At the HSE level, As_{Se} in Tb₃ONSe₂ [C2/m] (4i position, fractional coordinates 0.37, 0, 0.53) (remark: 4f levels left out) shows an E(+/2+) - E_VBM of 0.04 eV, an E_CBM - E(+/2+) of 2.90 eV, an E(0/+) - E_VBM of 1.13 eV, an E_CBM - E(0/+) of 1.80 eV, an E(-/0) - E_VBM of 1.21 eV and an E_CBM - E(-/0) of 1.73 eV. At the HSE level, the (110) surface of half-Heusler HfPdSn [F-43m] (ending in HfPdSn over HfPdSn, from the bulk band edges) shows a CBM depth below vacuum of 3.9 eV. According to r²SCAN, Y₂NiRu [Fm3̄m] has an electron occupation of the 4d subshell per yttrium atom of 2.1, an occupied Y 4d band center relative to the Fermi level of -2.08 eV, an electron occupation of the 3d subshell per nickel atom of 8.8, an occupied Ni 3d band center relative to the Fermi level of -1.96 eV, an electron occupation of the 4d subshell per ruthenium atom of 7.6 and an occupied Ru 4d band center relative to the Fermi level of -1.75 eV. According to r²SCAN+U+rVV10, CoHPO₃·H₂O [Pca2₁] has an electron m* (∥ a) of 6.2 m₀. At the r²SCAN+U+rVV10 level, C₂H₁₂F₄N₂O₂V [P2₁] shows an energy above hull (E_hull) of 62 meV/atom and a D_calc of 2.05 g/cm3. At the r²SCAN level, La₅Ag₂Sb [I4/mcm] shows a nearest-neighbour spacing d(Ag–Ag) of 3.16 angstrom, a dNN(La–Ag) of 3.20 angstrom and a dNN(La–Sb) of 3.36 angstrom. According to GGA-PBEsol, Nb₄GaC₃ [P6₃/mmc] ((0001) biaxial strain, ε = +1.6%) has a D(E) averaged from about 0.4 eV below to about 0.4 eV above EF of 0.308 states/eV per atom, an energy relative to the unstrained structure of 8.739 meV/atom and an average in-plane stress (σxx + σyy)/2 (tensile > 0) of 7.130 GPa. According to r²SCAN, Sc₈IrPd₂ [C2/m] has a reflection dip wavelength λ_dip of 410 nm and a reflectance at the dip of 38 %. According to r²SCAN + SOC, electron carriers in In₃GaP₄ [P4̄3m] has a thermopower at 600 K for a doping level of 1e+18 cm⁻³ of -309 μV K⁻¹, a thermopower at 600 K for a doping level of 1e+19 cm⁻³ of -155 μV K⁻¹ and a thermopower at 600 K for a doping level of 1e+20 cm⁻³ of -75 μV K⁻¹. According to GGA-PBEsol, AgCu₂PTe₄ [P1] has a mean atomic volume of 26 Å^3/atom. According to r²SCAN, the (001) NiPt surface [I4₁/amd] (top layer NiPt, then NiPt) has a specific surface energy of 2.2 J m-2. At the r²SCAN level, Li₃Np₂PuSe₆ [C2/m] shows a Np atomic magnetic moment μ(Np) of 3.72 Bohr magnetons and a Pu atomic magnetic moment μ(Pu) of 4.87 Bohr magnetons. According to r²SCAN+DMFT at 600 K with a fixed double counting, paramagnetic, TaFe₄Si [Cmc2₁] (double counting: fixed, kelvin: 600) has a DMFT gap in the paramagnetic phase of 0.0 eV and a largest single-axis instantaneous local moment from dynamical mean-field theory of 2.24 Bohr magnetons. At the r²SCAN level, Mg₂GaSbO₆ [R3] shows a u_rms of Mg along c at 298 K of 0.073 angstrom, a root mean square atomic displacement (Mg, ⊥ c, 298 K) of 0.067 angstrom, a u_rms of Ga along c at 298 K of 0.064 angstrom, a root mean square atomic displacement (Ga, ⊥ c, 298 K) of 0.060 angstrom, a u_rms of Sb along c at 298 K of 0.051 angstrom and a root mean square atomic displacement (Sb, ⊥ c, 298 K) of 0.050 angstrom. At the r²SCAN level, Sr2Rh3Zn [R-3m] shows a product of resistivity and electron mean free path along the least favourable axis of 51.0 ×10⁻¹⁶ Ω m². According to r²SCAN, BiGeSbO₆ [P312] (T = 600 K) has a phonon frequency below which 50% of the heat is carried of 72 1/cm and a phonon frequency below which 90% of the heat is carried of 361 1/cm. At the r²SCAN+U shifted to the HSE06 gap level, Fr₂KMoF₆ [Fm3̄m] shows a long-wavelength index of refraction of 1.60, an optical dielectric constant of 2.56, a refractive index at a wavelength of 589 nm of 1.61, an Abbe value of 64, a direct-transition absorption onset at α = 1 × 10⁴ cm⁻¹ of 7.27 eV and a theoretical E_onset − Eg of 3.24 eV. According to r²SCAN+rVV10, Sr₂Ge₂Bi [Cmmm] has an average QTAIM atomic volume of Sr of 20.4 Å³, an average QTAIM atomic volume of Ge of 28.7 Å³ and an average QTAIM atomic volume of Bi of 44.2 Å³. According to HISS, V₂TiReS₈ [Pmm2] has a total magnetic moment per atom of 0.1 μ_B/atom. According to r²SCAN+rVV10, MgGeP2 [I-42d] has a G-modulus of 34 GPa and a Young's modulus (Y) of 89 GPa. According to SG4, Ba2MgPd [R3m] has a formation energy of -0.3 eV/atom. At the r²SCAN+rVV10 level, Ca₅Cd₃Br₁₆ [Cm] shows an energy above hull (E_hull) of 17 meV/atom, a cohesive energy of 3.43 eV/atom and a D_calc of 4.00 g/cm3. At the r²SCAN+rVV10 and r²SCAN level, BaSb2O4 [C2/m] shows a strongest infrared line wavenumber of 136 1/cm, a highest infrared intensity among the vibrational modes of 2649 km/mol, an infrared intensity sum of 5094 km/mol and a highest polar LO phonon frequency of 740 1/cm. According to r²SCAN+rVV10, Ag₂InGaTe₄ [I4̄] has a phonon free energy Fph(50 K) of 18 meV/atom, a phonon free energy Fph(100 K) of 10 meV/atom, a phonon free energy Fph(200 K) of -21 meV/atom, a phonon free energy Fph(298 K) of -63 meV/atom, a phonon free energy Fph(600 K) of -237 meV/atom and a phonon free energy Fph(1000 K) of -528 meV/atom. According to GGA-PBEsol, W substituting for Ta (14-fold site) in Ta3Cu2 [I4/mmm] (16.7% W) has a D(E) averaged from about 0.4 eV below to about 0.4 eV above EF of 0.520 states/eV per atom. According to r²SCAN, Zr₄Ir₂N [Fd3̄m] has an imaginary part of the dielectric constant due to interband transitions at 3 eV of 16 and an imaginary part of the dielectric constant due to interband transitions at 5 eV of 11. At the HSE level, Sr₂Pb₅Cu₂S₈ [Cccm] shows a theoretical electronic band gap of 1.6 eV. According to mBEEF, Ba₃SiS₅ [I4/mcm] has an electron effective mass m* of 1.56 m₀. According to r²SCAN+rVV10, monoclinic B₄C (010) covered by cubic NbIr₃ (100) has a minimum interfacial distance of 2.08 angstrom. According to r²SCAN, CrMn₅Co₆ [Immm] has a product of resistivity and electron mean free path along the least favourable axis of 19.8 ×10⁻¹⁶ Ω m² and a charge-current spin polarization Pj of 76 %. At the r²SCAN level, LaPt3Au9 [C2/m] shows a real dielectric function ε1(633 nm) of -2.2 and an imaginary permittivity ε″ at 633 nm of 22. According to r²SCAN, amorphous Zr70Al30 (remark: a learned potential made the glass) has a material density of 5.646 g/cm3, a mean coordination number ⟨r⟩ of 12.083, an average nearest-neighbor bond length of 3.098 angstrom and a ΔE_form of -0.186 eV/atom.